DFT results

Formula & Space group & Functional & Result \\
\hline
HgCd$_2$MgSeTe$_3$ & Cm, monoclinic & r²SCAN+D4 & volume of the conventional unit cell 526.2 Å³; number of formula units Z 2; volume per atom 32.89 Å³ \\
HfCaF$_6$ & Fm-3m, cubic & r²SCAN & unit cell volume (32 atoms) 613.8 Å³; volume per atom 19.18 Å³ \\
GaAu$_2$MgBa & I-4m2, tetragonal & r²SCAN & unit-cell volume 240.0 Å³; number of formula units Z 2 \\
CuNi & Pm-3m, cubic & GGA-PBEsol & volume of the unit cell (Z = 1) 21.66 Å³; volume per atom 10.83 Å³ \\
InSe & Cm, monoclinic & rev-vdW-DF2 & unit-cell volume (Z = 4) 238.8 Å³; volume per atom 29.85 Å³ \\
In$_2$ZnZr & P4/mmm, tetragonal & r²SCAN & cell volume 79.96 Å³; number of formula units Z 1 \\
SrBaAs$_4$O$_{12}$ & P2/m, monoclinic & PBE+D3 & conventional cell volume 246.9 Å³; number of formula units Z 1 \\
SrMg$_2$SbBi & P3m1, trigonal & r²SCAN & volume of the conventional unit cell (5 atoms) 156.0 Å³; volume per atom 31.20 Å³ \\